{"compound": "orthorhombic Sc5MnSi2", "space_group": "Cmcm, #63", "method": "GGA-PBE", "volume of the unit cell [Å³]": 631.4, "number of formula units Z": 4}
{"compound": "tetragonal carbon diselenide (CSe2)", "space_group": "P42/mnm, #136", "method": "HSE06+D3", "unit cell volume [Å³]": 214.0, "number of formula units Z": 2}
{"compound": "TiC", "space_group": "P63/mmc", "method": "PET-OMat-S (machine-learned potential)", "cell volume V (4 atoms) [Å³]": 43.21}
{"compound": "orthorhombic Sr3Pt2Sb3", "space_group": "Cmcm, #63", "method": "r2SCAN+rVV10", "unit cell volume (32 atoms) [Å³]": 846.1}
{"compound": "rhombohedral lanthanum tungsten nitride (LaWN3)", "space_group": "R3c, #161", "method": "GGA-PBEsol", "unit-cell volume (hexagonal axes, Z = 6) [Å³]": 379.6}
{"compound": "Y2MgPd3", "space_group": "P-3m1", "method": "r²SCAN", "unit cell volume (12 atoms) [Å³]": 237.7}
{"compound": "CuSnP", "space_group": "Pnma", "method": "r2SCAN+rVV10", "conventional cell volume [Å³]": 229.8, "number of atoms in the cell": 12}
{"compound": "orthorhombic Hf3ZrNi2", "space_group": "Fmm2, #42", "method": "GGA-PBE", "unit cell volume [Å³]": 435.4, "number of atoms in the cell": 24, "volume per atom [Å³]": 18.14}
{"compound": "tetragonal ZrCu2Ga2", "space_group": "I4/mmm, #139", "method": "HSE06", "unit cell volume (Z = 2) [Å³]": 156.2}
{"compound": "tetragonal CaHfN2", "space_group": "P4/nmm, #129", "method": "B3PW91", "conventional cell volume [Å³]": 125.5, "number of atoms in the cell": 8}
{"compound": "tetragonal Cu2TlSe2", "space_group": "I4/mmm, #139", "method": "SevenNet-0 (machine-learned potential)", "unit cell volume [Å³]": 213.8, "number of formula units Z": 2, "volume per atom [Å³]": 21.38}
{"compound": "Lu5CSe4", "space_group": "I4/m", "method": "HSE06", "cell volume (20 atoms) [Å³]": 419.9}
{"compound": "monoclinic HfZrSn2O8", "space_group": "C2, #5", "method": "SevenNet-l3i5 (machine-learned potential)", "cell volume V (24 atoms) [Å³]": 283.9}
{"compound": "rhombohedral C5N4", "space_group": "R3c, #161", "method": "HSE06+D3", "conventional cell volume (hexagonal axes) [Å³]": 810.5, "number of atoms in the cell": 54, "volume per atom [Å³]": 15.01}
{"compound": "orthorhombic SnIn2GeP4", "space_group": "Fmm2, #42", "method": "r²SCAN", "unit cell volume [Å³]": 769.4, "number of formula units Z": 4}
{"compound": "orthorhombic TiNbCoNiSi2", "space_group": "Pmc21, #26", "method": "r²SCAN", "unit-cell volume (12 atoms) [Å³]": 156.8, "volume per atom [Å³]": 13.07}
{"compound": "rhombohedral SrAg4P2", "space_group": "R-3m, #166", "method": "r²SCAN", "unit-cell volume (hexagonal axes) [Å³]": 417.2, "number of atoms in the cell": 21}
{"compound": "tetragonal HfCo4Al5", "space_group": "P4/mmm, #123", "method": "GGA-PBEsol", "cell volume (10 atoms) [Å³]": 125.9, "volume per atom [Å³]": 12.59}
{"compound": "In2SeS", "space_group": "P-3m1", "method": "PBE+D3(BJ)", "volume of the unit cell [Å³]": 223.1, "number of formula units Z": 2}
{"compound": "orthorhombic Ag2PbS3", "space_group": "Cmc21, #36", "method": "GGA-PBEsol", "volume of the conventional unit cell [Å³]": 589.3, "number of formula units Z": 4}
{"compound": "PrB6", "space_group": "Pm-3m", "method": "MACE-MPA-0 (machine-learned potential)", "remark": "not the ground state", "conventional cell volume (7 atoms) [Å³]": 72.54}
{"compound": "orthorhombic magnesium ferrite (MgFe2O4)", "space_group": "C2221, #20", "method": "r²SCAN", "conventional cell volume [Å³]": 1163, "number of atoms in the cell": 112}
{"compound": "tetragonal Hf2TaC3", "space_group": "I4/mmm, #139", "method": "r2SCAN+SOC", "unit cell volume (12 atoms) [Å³]": 143.3}
{"compound": "rhombohedral HfTi4C5", "space_group": "R-3m, #166", "method": "PET-OMat-S (machine-learned potential)", "cell volume V (hexagonal axes) [Å³]": 320.9, "number of formula units Z": 3, "volume per atom [Å³]": 10.70}
{"compound": "tetragonal W2OsB2", "space_group": "P4/mbm, #127", "method": "r²SCAN", "unit cell volume [Å³]": 111.7, "number of atoms in the cell": 10}
{"compound": "cubic Ba2OsH6", "space_group": "Fm-3m, #225", "method": "GGA-PBEsol", "unit cell volume (Z = 4) [Å³]": 512.1}
{"compound": "hexagonal CsNaHfF6", "space_group": "P63mc, #186", "method": "r2SCAN+rVV10", "unit-cell volume (18 atoms) [Å³]": 353.2}
{"compound": "rhombohedral CaLa2ZrO6", "space_group": "R-3, #148", "method": "GGA-PBEsol", "volume of the conventional unit cell (hexagonal axes) [Å³]": 440.5, "number of atoms in the cell": 30}
{"compound": "orthorhombic SiOF2", "space_group": "Cmcm, #63", "method": "r2SCAN+rVV10", "cell volume V (Z = 4) [Å³]": 204.8}
{"compound": "tetragonal Fe5Ir4", "space_group": "I4/mmm, #139", "method": "MACE-MPA-0 (machine-learned potential)", "volume of the unit cell [Å³]": 235.2, "number of formula units Z": 2}
{"compound": "orthorhombic V2NiRh", "space_group": "Cmcm, #63", "method": "GGA-PBEsol", "unit cell volume [Å³]": 198.7, "number of formula units Z": 4}
{"compound": "TiNiAg", "space_group": "I4mm", "method": "r²SCAN", "unit-cell volume (Z = 2) [Å³]": 86.92}